Simulation summary

r²SCAN run on Ca4Ta2O9 (P-3c1, trigonal), temp. 600 K finished: median mean free path of heat carriers = 19 nm, median vg (heat carriers) = 2.9 km s⁻¹, τ_median of heat-conducting phonons = 6.0 ps
r²SCAN+U run on NiP2O6 (C2/c, monoclinic), temp. 300 K finished: median mean free path of heat carriers = 22 nm, median vg (heat carriers) = 3.6 km s⁻¹, τ_median of heat-conducting phonons = 6.3 ps
r²SCAN+U run on BaV4O9 (P2/c), at 600 K finished: median mean free path of heat carriers = 8.2 nm, median vg (heat carriers) = 2.6 km s⁻¹, τ_median of heat-conducting phonons = 3.9 ps
r²SCAN run on Ca2PtAlO6 (P2_1/c, monoclinic), temp. 300 K finished: median mean free path of heat carriers = 52 nm, median vg (heat carriers) = 3.7 km s⁻¹, τ_median of heat-conducting phonons = 14 ps
r²SCAN+U run on Ni2Co(PO4)2 (P2_1, monoclinic), temp. 300 K finished: median mean free path of heat carriers = 39 nm, median vg (heat carriers) = 3.3 km s⁻¹, τ_median of heat-conducting phonons = 9.9 ps
r²SCAN run on ScWN3 (P21/m), at 600 K finished: median mean free path of heat carriers = 37 nm, median vg (heat carriers) = 3.1 km s⁻¹, τ_median of heat-conducting phonons = 10 ps
r²SCAN+U run on LaMoO4 (Cmcm, orthorhombic), temp. 600 K finished: median mean free path of heat carriers = 7.9 nm, median vg (heat carriers) = 2.9 km s⁻¹, τ_median of heat-conducting phonons = 2.9 ps
r²SCAN run on Ca2HfSnN4 (P2/m, monoclinic), temp. 300 K finished: median mean free path of heat carriers = 24 nm, median vg (heat carriers) = 3.5 km s⁻¹, τ_median of heat-conducting phonons = 7.1 ps
r²SCAN+U run on FeAuO4 (I4_1md, tetragonal), temp. 600 K finished: median mean free path of heat carriers = 25 nm, median vg (heat carriers) = 3.2 km s⁻¹, τ_median of heat-conducting phonons = 6.5 ps
r²SCAN+rVV10 run on B2S2O9 (C2), at 300 K finished: median mean free path of heat carriers = 20 nm, median vg (heat carriers) = 3.4 km s⁻¹, τ_median of heat-conducting phonons = 5.6 ps
r²SCAN+rVV10 run on PbSnS3 (Pnma), at 600 K finished: median mean free path of heat carriers = 8.6 nm, median vg (heat carriers) = 1.7 km s⁻¹, τ_median of heat-conducting phonons = 5.0 ps
r²SCAN+U run on TiV2O4 (Fd-3m, cubic), temp. 300 K finished: median mean free path of heat carriers = 91 nm, median vg (heat carriers) = 3.6 km s⁻¹, τ_median of heat-conducting phonons = 22 ps